DFT results

With r2SCAN meta-GGA, we obtain for Au3GaSi (Cmcm) an unscreened intraband plasma energy of 4.12 eV, a minimum principal-axis bare plasma energy ħω_p,min of 3.11 eV, a lowest plasmon energy of 9.19 eV, a negative of the ratio of the real to the imaginary part of the permittivity at 633 nm of 0.07, an opaque-surface solar absorptance α_sol of 45 % and a T_vis of a 10 nm film of 33 %.

Calculations on TiPtBi (R-3m, No. 166) with r²SCAN+rVV10 yield an unscreened intraband plasma energy of 2.39 eV, a minimum principal-axis bare plasma energy ħω_p,min of 1.59 eV, a lowest plasmon energy of 14.02 eV, an opaque-surface solar absorptance α_sol of 50 %, a T_vis of a 10 nm film of 18 % and a hyperbolic window width of 0.09 eV.

Calculations on Th2CoB10 (Pbam, No. 55) with r2SCAN meta-GGA yield an unscreened intraband plasma energy of 3.45 eV, a minimum principal-axis bare plasma energy ħω_p,min of 2.59 eV, a lowest plasmon energy of 18.13 eV, an opaque-surface solar absorptance α_sol of 52 %, a T_vis of a 10 nm film of 40 % and a hyperbolic window width of 0.00 eV.

Calculations on LaScPt2Ga2 (P-3m1, No. 164) with r2SCAN meta-GGA yield an unscreened intraband plasma energy of 4.21 eV, a minimum principal-axis bare plasma energy ħω_p,min of 3.96 eV, a lowest plasmon energy of 13.48 eV, a negative of the ratio of the real to the imaginary part of the permittivity at 633 nm of 0.25, an opaque-surface solar absorptance α_sol of 45 % and a T_vis of a 10 nm film of 41 %.

With r2SCAN meta-GGA, we obtain for PdPtZn2 (P4/mmm, No. 123) an unscreened intraband plasma energy of 7.32 eV, a minimum principal-axis bare plasma energy ħω_p,min of 6.43 eV, a negative of the ratio of the real to the imaginary part of the permittivity at 633 nm of 0.41, an opaque-surface solar absorptance α_sol of 33 %, a T_vis of a 10 nm film of 33 % and a hyperbolic window width of 0.00 eV.

Calculations on BaRhIrSi2 (I-4m2, No. 119) with r2SCAN meta-GGA yield an unscreened intraband plasma energy of 3.27 eV, a minimum principal-axis bare plasma energy ħω_p,min of 2.81 eV, a lowest plasmon energy of 12.69 eV, a negative of the ratio of the real to the imaginary part of the permittivity at 633 nm of 0.07, an opaque-surface solar absorptance α_sol of 51 % and a T_vis of a 10 nm film of 38 %.

With r2SCAN meta-GGA, we obtain for ScAuZnIn (F-43m, No. 216) an unscreened intraband plasma energy of 5.61 eV, a lowest plasmon energy of 12.58 eV, an interband absorption onset energy of 0.41 eV, a negative of the ratio of the real to the imaginary part of the permittivity at 633 nm of 0.35, an opaque-surface solar absorptance α_sol of 39 % and a T_vis of a 10 nm film of 21 %.

Calculations on ZrNbMn (I4mm, No. 107) with r2SCAN meta-GGA yield an unscreened intraband plasma energy of 3.56 eV, a minimum principal-axis bare plasma energy ħω_p,min of 2.70 eV, a lowest plasmon energy of 17.77 eV, a negative of the ratio of the real to the imaginary part of the permittivity at 633 nm of 0.23, an opaque-surface solar absorptance α_sol of 37 % and a T_vis of a 10 nm film of 20 %.

With r2SCAN meta-GGA, we obtain for Co4PdSe8 (F-43m, No. 216) an unscreened intraband plasma energy of 2.28 eV, a lowest plasmon energy of 20.59 eV, an opaque-surface solar absorptance α_sol of 52 %, a T_vis of a 10 nm film of 29 % and an average interband contribution to Im(ε) in the 800–2500 nm range of 24.

With r2SCAN meta-GGA, we obtain for V5Mo3 (Cmmm, No. 65) an unscreened intraband plasma energy of 6.71 eV, a minimum principal-axis bare plasma energy ħω_p,min of 6.47 eV, a lowest plasmon energy of 11.07 eV, a negative of the ratio of the real to the imaginary part of the permittivity at 633 nm of 0.08, an opaque-surface solar absorptance α_sol of 34 % and a T_vis of a 10 nm film of 16 %.

Calculations on LaRhIrGe2 (P4/nmm, No. 129) with r2SCAN meta-GGA yield an unscreened intraband plasma energy of 3.85 eV, a minimum principal-axis bare plasma energy ħω_p,min of 2.14 eV, a lowest plasmon energy of 15.73 eV, a negative of the ratio of the real to the imaginary part of the permittivity at 633 nm of 0.14, an opaque-surface solar absorptance α_sol of 43 % and a T_vis of a 10 nm film of 33 %.

Calculations on Tm2Au (Pnma, No. 62) with r2SCAN meta-GGA yield an unscreened intraband plasma energy of 2.38 eV, a minimum principal-axis bare plasma energy ħω_p,min of 2.20 eV, a lowest plasmon energy of 13.85 eV, a negative of the ratio of the real to the imaginary part of the permittivity at 633 nm of 0.02, an opaque-surface solar absorptance α_sol of 48 % and a T_vis of a 10 nm film of 27 %.

With r²SCAN+rVV10, we obtain for LaY2Bi3 (P-3m1, No. 164) an unscreened intraband plasma energy of 1.82 eV, a lowest plasmon energy of 12.56 eV, an opaque-surface solar absorptance α_sol of 59 %, a T_vis of a 10 nm film of 33 %, a hyperbolic window width of 0.00 eV and an average interband contribution to Im(ε) in the 800–2500 nm range of 9.7.

With r2SCAN meta-GGA, we obtain for HfNiCu (Cmmm) an unscreened intraband plasma energy of 4.20 eV, a minimum principal-axis bare plasma energy ħω_p,min of 3.57 eV, a lowest plasmon energy of 12.50 eV, an opaque-surface solar absorptance α_sol of 51 %, a T_vis of a 10 nm film of 25 % and a hyperbolic window width of 0.00 eV.

Calculations on Mg3Pd7Si4 (C2/m, No. 12) with r2SCAN meta-GGA yield an unscreened intraband plasma energy of 4.13 eV, a minimum principal-axis bare plasma energy ħω_p,min of 4.00 eV, a lowest plasmon energy of 17.05 eV, a negative of the ratio of the real to the imaginary part of the permittivity at 633 nm of 0.34, an opaque-surface solar absorptance α_sol of 38 % and a T_vis of a 10 nm film of 28 %.

Calculations on Au5Sb (Cmmm) with r2SCAN meta-GGA yield an unscreened intraband plasma energy of 6.13 eV, a minimum principal-axis bare plasma energy ħω_p,min of 5.56 eV, a negative of the ratio of the real to the imaginary part of the permittivity at 633 nm of 0.77, an opaque-surface solar absorptance α_sol of 28 %, a T_vis of a 10 nm film of 23 % and a hyperbolic window width of 0.00 eV.

Calculations on HfNi6Al (P4/mmm, No. 123) with r2SCAN meta-GGA yield an unscreened intraband plasma energy of 2.97 eV, a minimum principal-axis bare plasma energy ħω_p,min of 2.72 eV, a lowest plasmon energy of 12.72 eV, a negative of the ratio of the real to the imaginary part of the permittivity at 633 nm of 0.20, an opaque-surface solar absorptance α_sol of 39 % and a T_vis of a 10 nm film of 17 %.

Calculations on ordered Hf2Ga0.5Al0.5C (P-6m2, No. 187) with r2SCAN meta-GGA yield an unscreened intraband plasma energy of 4.26 eV, a minimum principal-axis bare plasma energy ħω_p,min of 2.14 eV, a lowest plasmon energy of 17.76 eV, an opaque-surface solar absorptance α_sol of 49 %, a T_vis of a 10 nm film of 31 % and a hyperbolic window width of 0.00 eV.

Calculations on CaScGa2 (P4/mmm, No. 123) with r2SCAN meta-GGA yield an unscreened intraband plasma energy of 4.68 eV, a minimum principal-axis bare plasma energy ħω_p,min of 4.24 eV, a lowest plasmon energy of 13.29 eV, an opaque-surface solar absorptance α_sol of 42 %, a T_vis of a 10 nm film of 19 % and a hyperbolic window width of 0.00 eV.